Crystal; Space group; Case; Theory; Remark; Result
Ti3V2Sb(PO4)6; R3; -; r2SCAN+U; -; "distance to the convex hull 68 meV/atom; density 3.48 g/cm³; formation energy per atom including spin-orbit coupling -2.600 eV atom⁻¹"
SnOF2; Pca21; -; r2SCAN+rVV10 shifted to the HSE06 gap; -; "na(589 nm) 1.73; b-axis refractive index at 589 nm 1.73; n (E ∥ c, λ = 589 nm) 1.72"
tetragonal Ta4ZnGe; #124; -; r²SCAN; -; enthalpy of formation -0.21 eV atom⁻¹
hexagonal V2AlC (vanadium aluminum carbide); #194; at the lattice parameters of Ta2AlC; LDA; -; density of states within about 0.2 eV of the Fermi energy 0.736 states/eV per atom
monoclinic PbNb5Se8; #12; -; r²SCAN; -; "current spin polarization (I_maj − I_min)/(I_maj + I_min) 12 %; minimum plasma energy ħω_p over all directions 0.86 eV; ħω_p (largest principal component) 2.67 eV; resistivity scaling figure of merit ρ0 × λ 48.2 10⁻¹⁶ Ω m²; minimum ρλ over the transport axes 23.6 10⁻¹⁶ Ω m²; ρλ along the worst axis 188.0 10⁻¹⁶ Ω m²"
tetragonal NiRh4Zn5; #123; -; r²SCAN; -; "plasma frequency along the a axis 6.4 eV; plasma energy along the c axis 4.8 eV"
orthorhombic LuPdAl; #62; uniaxial strain ε = +3% along [001]; BEEF-vdW; -; density of states within about 0.4 eV of the Fermi energy 0.473 states/eV per atom
Cu2SiS3; Cmc21; S vacancy, site 8b at 0.16 0.18 0.38, in the growth that favours it most; r2SCAN with HSE06 band edges; further charges may be stable; "ΔEf(q = 0) with the Fermi energy at the VBM 1.69 eV; ΔEf(q = -1) with the Fermi energy at the VBM 3.33 eV; ΔEf(q = -2) with the Fermi energy at the VBM 5.08 eV; ΔEf(q = -3) with the Fermi energy at the VBM 7.90 eV; ΔEf(q = -4) with the Fermi energy at the VBM 10.10 eV"